Calculated properties

Ba2PtAuAl4 [Amm2] was studied in r²SCAN, where its intraband plasma frequency equals 3.76 eV, its v_F,rms equals 5.14 ×10⁵ m/s, its resistivity–mean free path product (ρλ) equals 19.5 ×10⁻¹⁶ Ω m², its smallest intraband plasma frequency equals 2.68 eV, its max. plasma freq. equals 4.52 eV and its ρ × λ (best axis) equals 14.3 ×10⁻¹⁶ Ω m².

Hf2Cr4Ge3C3 [C2/c] was studied in r²SCAN, where its intraband plasma frequency equals 2.28 eV, its v_F,rms equals 2.29 ×10⁵ m/s, its resistivity–mean free path product (ρλ) equals 23.6 ×10⁻¹⁶ Ω m², its smallest intraband plasma frequency equals 1.73 eV, its max. plasma freq. equals 2.64 eV and its ρ × λ (best axis) equals 18.8 ×10⁻¹⁶ Ω m².

Within r²SCAN, Y3Ru2Si3 [Cmcm] is found to have an intraband plasma frequency of 2.25 eV, a v_F,rms of 3.10 ×10⁵ m/s, a resistivity–mean free path product (ρλ) of 32.5 ×10⁻¹⁶ Ω m², a smallest intraband plasma frequency of 1.78 eV, a max. plasma freq. of 2.90 eV and a ρ × λ (best axis) of 21.2 ×10⁻¹⁶ Ω m².

YRu3Si2 [P6/mmm] was studied in r²SCAN, where its intraband plasma frequency equals 5.46 eV, its v_F,rms equals 5.59 ×10⁵ m/s, its resistivity–mean free path product (ρλ) equals 10.4 ×10⁻¹⁶ Ω m², its smallest intraband plasma frequency equals 3.00 eV, its max. plasma freq. equals 8.45 eV and its ρ × λ (best axis) equals 4.99 ×10⁻¹⁶ Ω m².

Pd3Au4Zn [C2/m] was studied in r²SCAN, where its intraband plasma frequency equals 5.49 eV, its v_F,rms equals 7.24 ×10⁵ m/s, its resistivity–mean free path product (ρλ) equals 12.7 ×10⁻¹⁶ Ω m², its smallest intraband plasma frequency equals 4.65 eV, its max. plasma freq. equals 5.92 eV and its ρ × λ (best axis) equals 10.7 ×10⁻¹⁶ Ω m².

Within r²SCAN, ScRu3Ga4 [Pmma] is found to have an intraband plasma frequency of 4.05 eV, a v_F,rms of 4.83 ×10⁵ m/s, a resistivity–mean free path product (ρλ) of 15.2 ×10⁻¹⁶ Ω m², a smallest intraband plasma frequency of 3.39 eV, a max. plasma freq. of 4.35 eV and a ρ × λ (best axis) of 13.3 ×10⁻¹⁶ Ω m².

Within r²SCAN+rVV10, Te [Pnnm] is found to have an intraband plasma frequency of 6.67 eV, a v_F,rms of 10.9 ×10⁵ m/s, a resistivity–mean free path product (ρλ) of 13.7 ×10⁻¹⁶ Ω m², a smallest intraband plasma frequency of 1.71 eV, a max. plasma freq. of 10.43 eV and a ρ × λ (best axis) of 6.68 ×10⁻¹⁶ Ω m².

Within r²SCAN, WFeB3 [Cmcm] is found to have an intraband plasma frequency of 3.92 eV, a v_F,rms of 3.82 ×10⁵ m/s, a resistivity–mean free path product (ρλ) of 13.0 ×10⁻¹⁶ Ω m², a smallest intraband plasma frequency of 3.26 eV, a max. plasma freq. of 4.40 eV and a ρ × λ (best axis) of 10.6 ×10⁻¹⁶ Ω m².

MgPd8Zn2 [C2/m] was studied in r²SCAN, where its intraband plasma frequency equals 3.73 eV, its v_F,rms equals 4.12 ×10⁵ m/s, its resistivity–mean free path product (ρλ) equals 17.4 ×10⁻¹⁶ Ω m², its smallest intraband plasma frequency equals 3.25 eV, its max. plasma freq. equals 4.40 eV and its ρ × λ (best axis) equals 13.9 ×10⁻¹⁶ Ω m².

CrFe4Rh5 [P4/mmm] was studied in r²SCAN, where its intraband plasma frequency equals 3.67 eV, its v_F,rms equals 3.24 ×10⁵ m/s, its resistivity–mean free path product (ρλ) equals 15.0 ×10⁻¹⁶ Ω m², its smallest intraband plasma frequency equals 3.07 eV, its max. plasma freq. equals 3.94 eV and its ρ × λ (best axis) equals 12.2 ×10⁻¹⁶ Ω m².

Within r²SCAN, TiRh4Zn2Ge [P4/mmm] is found to have an intraband plasma frequency of 3.80 eV, a v_F,rms of 5.48 ×10⁵ m/s, a resistivity–mean free path product (ρλ) of 19.7 ×10⁻¹⁶ Ω m², a smallest intraband plasma frequency of 3.48 eV, a max. plasma freq. of 4.38 eV and a ρ × λ (best axis) of 15.7 ×10⁻¹⁶ Ω m².

Y2NiSn [P21/m] was studied in r²SCAN, where its intraband plasma frequency equals 2.36 eV, its v_F,rms equals 3.73 ×10⁵ m/s, its resistivity–mean free path product (ρλ) equals 36.5 ×10⁻¹⁶ Ω m², its smallest intraband plasma frequency equals 1.27 eV, its max. plasma freq. equals 2.79 eV and its ρ × λ (best axis) equals 27.0 ×10⁻¹⁶ Ω m².

Within r²SCAN, Sr4Ni3C5 [C2/m] is found to have an intraband plasma frequency of 1.34 eV, a v_F,rms of 2.29 ×10⁵ m/s, a resistivity–mean free path product (ρλ) of 70.5 ×10⁻¹⁶ Ω m², a smallest intraband plasma frequency of 0.74 eV, a max. plasma freq. of 1.64 eV and a ρ × λ (best axis) of 46.3 ×10⁻¹⁶ Ω m².

Ni4RuAl5 [P4/mmm] was studied in r²SCAN, where its intraband plasma frequency equals 5.30 eV, its v_F,rms equals 5.47 ×10⁵ m/s, its resistivity–mean free path product (ρλ) equals 10.1 ×10⁻¹⁶ Ω m², its smallest intraband plasma frequency equals 3.99 eV, its max. plasma freq. equals 5.85 eV and its ρ × λ (best axis) equals 8.60 ×10⁻¹⁶ Ω m².

SrLa5Te8 [I-4] was studied in r²SCAN+rVV10, where its intraband plasma frequency equals 1.42 eV, its v_F,rms equals 1.99 ×10⁵ m/s, its resistivity–mean free path product (ρλ) equals 50.3 ×10⁻¹⁶ Ω m², its smallest intraband plasma frequency equals 1.35 eV, its max. plasma freq. equals 1.54 eV and its ρ × λ (best axis) equals 45.2 ×10⁻¹⁶ Ω m².

Within r²SCAN, SrCrN3 [Cmcm] is found to have an intraband plasma frequency of 1.05 eV, a v_F,rms of 2.78 ×10⁵ m/s, a resistivity–mean free path product (ρλ) of 136 ×10⁻¹⁶ Ω m², a smallest intraband plasma frequency of 0.76 eV, a max. plasma freq. of 1.45 eV and a ρ × λ (best axis) of 80.2 ×10⁻¹⁶ Ω m².

Within r²SCAN, La2Ag4Zn3 [Fmmm] is found to have an intraband plasma frequency of 3.91 eV, a v_F,rms of 4.97 ×10⁵ m/s, a resistivity–mean free path product (ρλ) of 17.0 ×10⁻¹⁶ Ω m², a smallest intraband plasma frequency of 3.59 eV, a max. plasma freq. of 4.24 eV and a ρ × λ (best axis) of 14.4 ×10⁻¹⁶ Ω m².

Within r²SCAN, Sr2Fe2Si2C [C2/m] is found to have an intraband plasma frequency of 2.57 eV, a v_F,rms of 2.98 ×10⁵ m/s, a resistivity–mean free path product (ρλ) of 24.3 ×10⁻¹⁶ Ω m², a smallest intraband plasma frequency of 1.47 eV, a max. plasma freq. of 3.42 eV and a ρ × λ (best axis) of 14.5 ×10⁻¹⁶ Ω m².

FeCoIr2Be2Si2 [P-4m2] was studied in r²SCAN, where its intraband plasma frequency equals 5.21 eV, its v_F,rms equals 8.16 ×10⁵ m/s, its resistivity–mean free path product (ρλ) equals 15.3 ×10⁻¹⁶ Ω m², its smallest intraband plasma frequency equals 5.09 eV, its max. plasma freq. equals 5.27 eV and its ρ × λ (best axis) equals 15.0 ×10⁻¹⁶ Ω m².

Co2Al [Cmcm] was studied in r²SCAN, where its intraband plasma frequency equals 5.44 eV, its v_F,rms equals 4.20 ×10⁵ m/s, its resistivity–mean free path product (ρλ) equals 9.70 ×10⁻¹⁶ Ω m², its smallest intraband plasma frequency equals 4.78 eV, its max. plasma freq. equals 5.86 eV and its ρ × λ (best axis) equals 8.10 ×10⁻¹⁶ Ω m².

HfMoP [P-62m] was studied in r²SCAN, where its intraband plasma frequency equals 2.57 eV, its v_F,rms equals 3.49 ×10⁵ m/s, its resistivity–mean free path product (ρλ) equals 27.6 ×10⁻¹⁶ Ω m², its smallest intraband plasma frequency equals 2.12 eV, its max. plasma freq. equals 3.31 eV and its ρ × λ (best axis) equals 16.9 ×10⁻¹⁶ Ω m².

Within r²SCAN, Sr3Ir2Ge4 [C2/m] is found to have an intraband plasma frequency of 2.78 eV, a v_F,rms of 3.68 ×10⁵ m/s, a resistivity–mean free path product (ρλ) of 25.1 ×10⁻¹⁶ Ω m², a smallest intraband plasma frequency of 2.31 eV, a max. plasma freq. of 3.02 eV and a ρ × λ (best axis) of 21.8 ×10⁻¹⁶ Ω m².

Cu2Si [I4_1/amd] was studied in r²SCAN, where its intraband plasma frequency equals 6.52 eV, its v_F,rms equals 8.77 ×10⁵ m/s, its resistivity–mean free path product (ρλ) equals 10.9 ×10⁻¹⁶ Ω m², its smallest intraband plasma frequency equals 6.01 eV, its max. plasma freq. equals 6.77 eV and its ρ × λ (best axis) equals 10.2 ×10⁻¹⁶ Ω m².

Within r²SCAN, Ca2MgIr2 [Immm] is found to have an intraband plasma frequency of 4.12 eV, a v_F,rms of 5.18 ×10⁵ m/s, a resistivity–mean free path product (ρλ) of 16.6 ×10⁻¹⁶ Ω m², a smallest intraband plasma frequency of 2.78 eV, a max. plasma freq. of 5.58 eV and a ρ × λ (best axis) of 9.99 ×10⁻¹⁶ Ω m².